Simulation summary

1. Sn3Np in Pm-3m, #221: DFT-r2SCAN cell volume V 103.6 Å³, number of formula units Z 1, volume per atom 25.89 Å³
2. Ga2Zn2Hf in Cmcm, #63: PET-OMat-S (machine-learned potential) unit cell volume (Z = 4) 331.5 Å³, volume per atom 16.58 Å³
3. GaInAs2 in F-43m, #216: r2SCAN+rVV10 conventional cell volume 1622 Å³, number of formula units Z 16, volume per atom 25.35 Å³
4. NiCoRhTi in Pmmm, #47: MACE-MPA-0 (machine-learned potential) cell volume V (4 atoms) 50.95 Å³
5. MoWO5 in I4mm: DFT-PBE cell volume V (Z = 2) 252.2 Å³
6. TiTlK3O2F4 in Cm, #8: r2SCAN+rVV10 cell volume V 365.4 Å³, number of formula units Z 2, volume per atom 16.61 Å³
7. CrMgSi in P4/nmm, #129: DFT-PBEsol unit-cell volume 92.52 Å³, number of atoms in the cell 6
8. TlAgSe2 in R-3m, #166: HISS unit cell volume (hexagonal axes) 278.1 Å³, number of atoms in the cell 12
9. Nb5K2O9 in P4/mmm, #123: DFT-r2SCAN cell volume (Z = 1) 206.7 Å³, volume per atom 12.92 Å³
10. FeInCaF6 in P312, #149: SevenNet-l3i5 (machine-learned potential) unit cell volume (9 atoms) 165.6 Å³
11. Sr2Pd4As3Sb in P-4m2: PET-MAD-S 1.6 (machine-learned potential) volume of the conventional unit cell 207.2 Å³, number of formula units Z 1
12. SrPb3Fe4O16B4 in Pm, #6: r2SCAN+U+rVV10 unit cell volume (28 atoms) 338.0 Å³, volume per atom 12.07 Å³
13. Nb3W2 in R-3m: DFT-PBEsol unit cell volume (hexagonal axes) 249.9 Å³, number of atoms in the cell 15
14. Sn3ZrO8 in I-42m, #121: DFT-r2SCAN unit cell volume (Z = 2) 274.6 Å³
15. WIr in P2/m: DFT-r2SCAN volume of the unit cell (Z = 26) 775.3 Å³
16. low quartz (silica): DFT-PBEsol unit cell volume (Z = 3) 116.1 Å³, volume per atom 12.90 Å³
17. indium(I) selenide in P-3m1, #164: DFT-r2SCAN conventional cell volume (3 atoms) 82.20 Å³, volume per atom 27.40 Å³
18. In2CuSi2N5 in Cmc21, #36: r2SCAN+rVV10 cell volume V (40 atoms) 492.0 Å³
19. Mn3NaO6 in P1, #1: DFT-PBE unit cell volume 225.8 Å³, number of atoms in the cell 20
20. CoSr2Si2O7 in P-421m, #113: DFT-HSE06 unit cell volume 334.8 Å³, number of formula units Z 2, volume per atom 13.95 Å³
21. Sc2CF2 in R-3m: vdW-DF2 unit cell volume (hexagonal axes) 208.2 Å³, number of formula units Z 3
22. Ag5F4Br in I4/m, #87: DFT-PBEsol cell volume V 314.3 Å³, number of formula units Z 2, volume per atom 15.72 Å³
23. Ba2CdB2O6 in C2/m: r2SCAN+D3(BJ)-ATM unit cell volume (22 atoms) 297.3 Å³
24. YSi2 in P6/mmm: r2SCAN0 unit cell volume 56.25 Å³, number of atoms in the cell 3